LaAu10Bi (space group Pmmm, no. 47); r²SCAN; volume of the conventional unit cell 251.4 Å³; number of formula units Z 1; volume per atom 20.95 Å³
NbRu2Mn (space group Fm-3m); r²SCAN; unit-cell volume (Z = 4) 236.1 Å³
MgZn5Te6 (space group P3m1); r²SCAN; volume of the conventional unit cell (12 atoms) 353.2 Å³
La3SnS6 (space group Cmc21, no. 36); r2SCAN+rVV10; unit-cell volume 1061 Å³; number of formula units Z 4
PbSnSeTe (space group P4mm, no. 99); PBEsol; cell volume (8 atoms) 240.0 Å³; volume per atom 30.00 Å³
Hf4CN (space group I-4m2, no. 119); PET-OMAD-S (machine-learned potential); volume of the conventional unit cell (12 atoms) 189.7 Å³
RbZn2Al2 (space group I4/mmm, no. 139); LDA; cell volume (10 atoms) 218.1 Å³
Ru2Co (space group P-3m1, no. 164); PBEsol; volume of the unit cell (Z = 1) 37.30 Å³
Eu3V2O3S4 (space group P63); r²SCAN; cell volume 447.4 Å³; number of formula units Z 2
AuIn2 (space group I4/mmm, no. 139); SevenNet-0 (machine-learned potential); conventional cell volume 140.1 Å³; number of atoms in the cell 6; volume per atom 23.35 Å³
In8As7Sb (space group R3, no. 146); LDA; unit cell volume (hexagonal axes) 1227 Å³; number of formula units Z 3
KNiTiS3 (space group P21/m); r²SCAN; unit cell volume (Z = 2) 244.8 Å³